DFT-r2SCAN run on beta-silicon nitride (P63/m), substitutional Sb on the Si site, substitution level 1/12 finished: computed widest gap near the Fermi level = 1.796 eV, computed gap between filled and empty levels = 0.174 eV; vs lab value: undoped Si3N4 (amorphous): band gap 5.0 eV (stoichiometric)
DFT-r2SCAN run on PbAlIO6 (P312), at 300 K finished: lattice thermal conductivity within one 100 nm grain (a) = 5.1 W/(m K), lattice thermal conductivity within one 100 nm grain (b) = 5.1 W/(m K), lattice thermal conductivity within one 100 nm grain (c) = 2.0 W/(m K)
DFT-HSE06 run on Rb2YScTe4 (P2/m) finished: computed band gap = 1.76 eV
MS2 run on InMgPt (F-43m) finished: formation energy = -0.55 eV/atom
r2SCAN+U run on Co-1212 (CoCu2O7Sr2Y) finished: electron density of states mass = 2.5 m_e, effective density of conduction states at 300 K = 9.8e+19 per cm³, distance to the next conduction band of its spin = 0.00 eV, hole mass = 0.60 m_e, hole density of states mass = 2.5 m_e, effective density of valence states at 300 K = 9.8e+19 per cm³
r2SCAN+rVV10 shifted to the HSE06 gap run on Ac3Cs4PrS8 (R-3m) (remark: 4f levels left out) finished: onset of direct absorption at 1 per μm = 3.50 eV, computed onset above band gap = 0.09 eV, onset of direct absorption at 10 per μm = 3.78 eV, direct absorption at 589 nm = 0.00 per μm, efficiency of an ideal solar cell 0.5 μm thick by direct absorption = 1.3 %
PBE0 run on IGZO (P2/m), Al-vacancy pair (Al_{Zn}–V_{In}), modeled as an ordered alloy (remark: Al_Zn–v_In can rearrange into a lower defect) finished: binding energy (positive if they attract) (Al_Zn(+1) + v_In(-2) → Al_Zn–v_In(-1)) = 0.75 eV, binding energy (positive if they attract) (Al_Zn(+1) + v_In(-3) → Al_Zn–v_In(-2)) = 0.94 eV
DFT-r2SCAN run on GaO5SbSr (C2/c) finished: electron Frohlich coupling = 1.85, electron polaron binding = 107 meV, electron polaron mass = 0.49 m_e, hole Frohlich coupling = 5.77, mean longitudinal polar phonon = 56 meV
DFT-r2SCAN run on Al5Ir3 (C2/c), (221) surface finished: work function = 4.51 eV
r2SCAN+U run on Al2FeO8Te (Cmmm) finished: mean Bader basin volume (Fe) = 6.7 Å³, mean Bader basin volume (Al) = 3.2 Å³, mean Bader basin volume (Te) = 8.2 Å³, mean Bader basin volume (O) = 11.6 Å³
r2SCAN+rVV10 run on BaNbO3(100) [Pm-3m] on a CuAl(001) [C2/m] substrate finished: work of separation = 2.17 J/m², shortest distance across = 1.98 Å, contact potential = -2.14 eV
DFT-r2SCAN run on Al6Ge5 (R-3c) finished: strongest infrared line = 255 cm-1, strongest infrared line's intensity = 1146 km/mol, total infrared intensity = 4822 km/mol, highest polar longitudinal frequency = 348 cm-1
r2SCAN+rVV10 shifted to the HSE06 gap run on BrINbSe2 (P-1) finished: refractive index at 589 nm (at 16° from c) = 2.71, refractive index at 589 nm (nearly perpendicular to the bc plane) = 3.02, refractive index at 589 nm (at 9° from b) = 3.10
DFT-r2SCAN run on WMoRh2 (I4/mmm) finished: shear modulus = 161 GPa, Young's modulus = 411 GPa, Poisson ratio = 0.27, density = 13.9 g/cm³, hydrostatic bulk modulus = 304 GPa, universal anisotropy index = 1.0
r2SCAN+rVV10 run on C14H10CdN12S2 (P21/c) finished: gap slope with pressure = -30.6 meV/GPa, computed gap slope with log volume = 0.42 eV, computed least direct gap slope with log volume = 0.15 eV, hydrostatic bulk modulus = 13.7 GPa
r2SCAN+U run on CaF6LiV (P312) finished: rms displacement at 298 K (Li, c) = 0.148 Å, rms displacement at 298 K (Li, perpendicular to c) = 0.115 Å, rms displacement at 298 K (Ca, c) = 0.083 Å, rms displacement at 298 K (Ca, perpendicular to c) = 0.096 Å, rms displacement at 298 K (V, c) = 0.090 Å, rms displacement at 298 K (V, perpendicular to c) = 0.081 Å
HSE06 with spin–orbit coupling run on InxGa1−xP (x = 0.8125)/In0.75Ga0.25P0.625Sb0.375 (substrate: InP(110)) finished: electron barrier from the first layer into the second = 0.124 eV, hole barrier from the first layer into the second = -0.700 eV, computed first layer's gap = 1.31 eV, computed second layer's gap = 0.734 eV
DFT-r2SCAN run on MgScSe2 (R-3m) finished: resistivity times mean free path along worst axis = 30.2 ×10⁻¹⁶ Ω m²
DFT-HSE06 run on zinc-blende InP (F-43m), -2.25% biaxial strain in the (110) plane, other dimensions held finished: computed band gap = 1.59 eV; vs lab value: unstrained InP (zincblende, F-43m): band gap 1.41 eV (0 K)
DFT-r2SCAN run on barium magnesium fluoride (Cmc21) finished: isochoric specific heat at 298 K = 0.545 J/(g K)
DFT-r2SCAN run on CuSnZr (Pnma) finished: bulk modulus = 122 GPa
r2SCAN+rVV10 run on As5ITe7 (Cm) finished: hole mass (along b) = 0.19 m_e, hole mass (at 4° from [10−1]) = 1.2 m_e, hole mass (at 3° from [101]) = 3.3 m_e
r2SCAN+rVV10 run on tantalum carbide (100)/arsenene monolayer finished: unrelaxed work of separation = 0.968 J/m², spacing = 2.76 Å, work function of the contact = 3.67 eV
DFT-PBEsol run on AlC3NSn3 (Pm) (remark: doubtful) finished: static dielectric constant = 13.1
r2SCAN+rVV10 run on C26H32N2O13 (C2) finished: mean electron effective mass = 2.60 m_e
r2SCAN+rVV10 run on platinum disulfide (Pbca) finished: electrons per atom (filled shells, Pt 5d) = 8.6, band centre from the valence band top (filled shells, Pt 5d) = -3.39 eV, electrons per atom (filled shells, S 3p) = 4.2, band centre from the valence band top (filled shells, S 3p) = -4.98 eV
DFT-PBEsol run on ordered SnSe0.2Te0.8 (R-3m) finished: lowest optical phonon at the zone centre (negative if imaginary) = 29.80 cm⁻¹
DFT-r2SCAN run on C2Cr2MoNb (P4mm) finished: lattice constant a = 3.075 Å, lattice constant c = 7.109 Å
DFT-HSE06 run on orthorhombic antiperovskite OSiSr3, substitutional Cl on the O site finished: transition level above valence band (+1/0) = 0.70 eV, transition level below conduction band (+1/0) = 0.00 eV
r2SCAN+rVV10 run on LaYAs2 (P4/mmm) finished: electrons per atom (filled shells, La 5d) = 2.0, electrons per atom (filled shells, La 4f) = 0.2, band centre from the Fermi level (filled shells, La 4f) = -1.37 eV, electrons per atom (filled shells, Y 4d) = 1.8, electrons per atom (filled shells, As 4s) = 1.5, band centre from the Fermi level (filled shells, As 4s) = -9.90 eV
r2SCAN+rVV10 with HSE06 band edges run on film of magnesium(10-11) [P63/mmc] on magnesium oxide (100) [Fm-3m], coincidence cell 2 (remark: this method failed a lab check: a barrier's change between two metals on one substrate) finished: electron barrier = 2.25 eV, hole barrier = 4.45 eV
r2SCAN+rVV10 with HSE06 band edges run on Bi2S2Te (R3m), S-site vacancy, 3a position with (x, y, z) = (0, 0, 0.83) (remark: further charges may be stable) finished: zero phonon line (hole capture at charge 0) = 0.77 eV, relaxation energy (hole capture at charge 0) = 0.39 eV, mean phonon energy (hole capture at charge 0) = 13 meV, lower bound on the Huang Rhys factor (hole capture at charge 0) = 30.0, classical barrier to nonradiative capture (hole capture at charge 0) = 0.09 eV, emission peak if radiative (hole capture at charge 0) = 0.38 eV